Simulation summary

Crystal & Space group & System & Method & Result & experiment \\
\hline
LiAgMgF4 & Imma & - & r²SCAN & ΔH$_{f}$ -2.81 eV atom⁻¹ & - \\
barium uranium plutonium sulfide (Ba$_{2}$UPuS$_{6}$) & P2$_{1}$/c & - & r2SCAN+rVV10 & local magnetic moment on U 1.27 μB; local magnetic moment on Pu 4.59 μB & - \\
Rb3Li2NpCl9 & P-3m1 & 237Np Mössbauer spectrum & r²SCAN & Np isomer shift relative to NpAl$_{2}$ -5 mm/s & - \\
intermetallic VMnCoGa & P-43m & - & r²SCAN & magnitude of the Ga quadrupole coupling constant 1.44 MHz; highest Ga NQR frequency 0.719 MHz & - \\
intermetallic MgPd$_{8}$Ga$_{2}$ & C2/m & - & r²SCAN & C$_{46}$ 15.5 GPa & - \\
gadolinium cobalt silicide (GdCoSi) & Pnma & - & r²SCAN & mean E$_{vac}$ for a set of vacancies 1.76 eV & - \\
intermetallic La$_{3}$Pt$_{4}$Ga$_{4}$ & Immm & - & r²SCAN & number of electrons in occupied 5d states per La atom 2.1; E$_{F}$-referenced center of mass of the occupied La 5d partial DOS -3.06 eV; number of electrons in occupied 4f states per La atom 0.2; E$_{F}$-referenced center of mass of the occupied La 4f partial DOS -2.31 eV; number of electrons in occupied 5d states per Pt atom 8.9; E$_{F}$-referenced center of mass of the occupied Pt 5d partial DOS -3.59 eV & - \\
trigonal Ag$_{2}$F(10-10) on top of orthorhombic Pt$_{2}$Ge$_{3}$(100) & - & - & r2SCAN+rVV10 & closest atomic contact across the interface 1.84 Å; Φ(Ag$_{2}$F) − Φ(Pt$_{2}$Ge$_{3}$) 0.35 eV & - \\
strontium titanium ruthenium phosphide (SrTiRuP$_{2}$) & I-4m2 & - & r²SCAN & C$_{11}$ 133 GPa; C$_{12}$ 95.6 GPa; C$_{13}$ 63.9 GPa; C$_{33}$ 103 GPa; C$_{44}$ 30.2 GPa; C$_{66}$ 45.6 GPa & - \\
Cu$_{16}$InB$_{15}$Se$_{16}$S$_{16}$ & P1 & - & r2SCANh & V/N 15.8 Å3/atom & - \\
bismuth nickel manganese oxide (Bi$_{2}$NiMnO$_{6}$) & C2/c & - & r2SCAN+U+rVV10 & maximum local moment m$_{max}$ 2.71 μB; magnetization 0.50 T; energy advantage of parallel spin alignment over the best alternative arrangement 13 meV per magnetic atom & Bi2NiMnO6 (monoclinic double perovskite, C2): saturation moment per atom 0.41 μB (ceramic, 5 K, magnetic hysteresis loop) \\
TmCuPb & P63mc & electrons & HSE & maximum PF/τ at 300 K 1.5 ×10¹⁰ W/(m K² s); maximum PF/τ at 600 K 5.9 ×10¹⁰ W/(m K² s); maximum PF/τ at 900 K 12 ×10¹⁰ W/(m K² s) & - \\
strontium rhodium oxide (Sr$_{2}$RhO$_{4}$) & I4/mmm & - & r²SCAN & color coordinate L* 52; colour parameter a* -4; CIE b* 5; C* 6 & - \\
Ca$_{3}$Ir(CN)$_{3}$ & P6$_{3}$/m & - & HSE06 + SOC & undoped thermopower S at 900 K with relaxation time inversely proportional to the DOS -794 μV/K & - \\
intermetallic V$_{2}$Fe$_{3}$Co$_{4}$ & C2/m & - & r²SCAN & magnetization 1.34 T; DOS spin polarization at E$_{F}$ -35 % & - \\
gold rhodium oxide (AuRhO$_{2}$) & R-3m & - & r²SCAN & V/N 12.7 Å3/atom & - \\